Simulation summary

r²SCAN gives Mn1 Mo1 Ti1 V1 (space group No. 216) an Im ε_inter at ħω = 0.5 eV of 60, an Im ε_inter at ħω = 0.75 eV of 38, an Im ε_inter at ħω = 1 eV of 38, an Im ε_inter at ħω = 1.25 eV of 32, an Im ε_inter at ħω = 1.5 eV of 25 and an Im ε_inter at ħω = 2 eV of 25.
r2SCAN+rVV10 predicts that CeCmPo₆ (space group No. 38) has a calculated E_g of 0.00 eV.
r2SCAN+rVV10 predicts that Sr2LaInSe4 (space group P2/m) has a minimum lanthanum–selenium bond distance d_min of 3.00 Å, a minimum strontium–selenium bond distance d_min of 3.07 Å and a minimum indium–selenium bond distance d_min of 3.15 Å.
r²SCAN predicts that Al2 Au1 Y2 (space group No. 12) has an Im ε_inter at ħω = 3 eV of 9.1 and an Im ε_inter at ħω = 5 eV of 8.7.
r2SCAN+rVV10 gives Ge2 S1 Te2 (space group No. 36) a ρλ along the worst axis of 66.4 ×10⁻¹⁶ Ω m².
r2SCAN+U gives Fe1 Nb1 O6 Sr2 (space group No. 14) an average volume per atom of 12.5 Å^3/atom.
PET-OMat-S (machine-learned potential) gives a (001)-oriented surface of Au5 In1 Pd6 (space group No. 71) (6.2 Å thick film) a surface energy of 1.14 J/m2.
r²SCAN gives Ca1 Ge3 La2 Pd4 (space group No. 115) a Ca-site V_zz of 4.23 ×10²¹ V/m², an EFG asymmetry parameter η at the Ca site of 0.00, a size of the Ca NMR quadrupolar coupling C_Q of 4.18 MHz, a Ca NQR frequency ν_NQR (highest line) of 0.895 MHz, a La-site V_zz of 6.22 ×10²¹ V/m² and an EFG asymmetry parameter η at the La site of 0.72.
PET-OMAD-S (machine-learned potential) predicts that Si4 Ti3 Zr2 (space group No. 14) has a wavenumber of the lowest-lying optical phonon at the Brillouin zone centre (negative if imaginary) of 146.3 1/cm.
r²SCAN predicts that Be3 Cu4 Sc2 (space group No. 69) has a size of the Cu NMR quadrupolar coupling C_Q of 8.28 MHz and a Cu NQR frequency ν_NQR (highest line) of 4.53 MHz.
r²SCAN predicts that Co1 Rh1 Ru1 V1 (space group No. 47) has a net magnetization of 0.00 Bohr magnetons per atom.
r²SCAN predicts that Bi2 Pt1 Rh1 (space group No. 164) has a Fermi-level density of states g(E_F) in the presence of SOC of 0.54 per eV per atom.
r2SCAN+U predicts that TiNb2O4 (space group P1) has a calculated E_g of 0.64 eV.
r²SCAN predicts that Ge2 Ni9 Sn1 (space group No. 123) has a ρλ along the worst axis of 39.4 ×10⁻¹⁶ Ω m² and a transport spin polarization P_t of 8 %.
HSE06 gives Mg on Si's site next to P on Si's site in alpha-quartz SiO2 (space group P3221) (remark: the host may rearrange around Mg_Si–P_Si(+2); the host may rearrange around Mg_Si–P_Si(+1)) an E(2+/+) - E_VBM of 0.61 eV and an E_CBM - E(2+/+) of 7.17 eV.
AFQMC on the volume (with the RPA's size correction) gives Lu1 Na1 O6 Ti2 (space group No. 31) an AFQMC equilibrium volume of 10.81 Å^3/atom and a ΔV/V (AFQMC − DFT) of 0.4 %.
r²SCAN predicts that Ba3CaSi2 (space group Ibam) has a vibrational Helmholtz energy A_vib at 50 K of 21 meV/atom, a vibrational Helmholtz energy A_vib at 100 K of 14 meV/atom, a vibrational Helmholtz energy A_vib at 200 K of -15 meV/atom, a vibrational Helmholtz energy A_vib at 298 K of -54 meV/atom, a vibrational Helmholtz energy A_vib at 600 K of -220 meV/atom and a vibrational Helmholtz energy A_vib at 1000 K of -500 meV/atom.
r2SCAN shifted to the HSE06 gap gives Br2 Lu2 O5 Sr3 (space group No. 139) an E_onset (direct absorption, α = 1/μm) of 5.52 eV, a calculated optical absorption onset relative to E_g of 0.66 eV, an E_onset (direct absorption, α = 10/μm) of 6.22 eV, a direct absorption coefficient at 589 nm of 0.00 per μm and a limiting efficiency of a 0.5-micrometre-thick solar cell based on the direct absorption spectrum of 0.0 %.
r²SCAN gives Cu2 Mg1 Sr2 Zn1 (space group No. 72) a ρλ along the worst axis of 36.7 ×10⁻¹⁶ Ω m².
r2SCAN+U+rVV10 gives Br2 Ca3 Cl6 Mn1 (space group No. 12) a size of the Br NMR quadrupolar coupling C_Q of 67.9 MHz and a Br NQR frequency ν_NQR (highest line) of 38.8 MHz.
r2SCAN+rVV10 gives trigonal ZrS₂(0001) with a tetragonal MoB(001) overlayer (remark: this method failed a lab check: work of separation) a separation work of 1.01 J/m2.
HSE06 gives chalcopyrite CdSnP₂ (space group No. 122) a formation energy of -0.17 eV per atom. Measurements on CdSnP2 (I-42d) find a formation enthalpy of -89.8 kJ/mol.
r²SCAN gives Co4 Ga3 Zr1 (space group No. 166) a rigidity modulus of 78.4 GPa, a Young's modulus (Y) of 202 GPa, a Poisson coefficient of 0.29, a calculated density of 8.67 g cm⁻³, a modulus of hydrostatic compression of 161 GPa and an A^U of 0.14.
HSE06 predicts that Cl4 Cs1 Pu1 (space group No. 14) has a calculated E_g of 3.34 eV.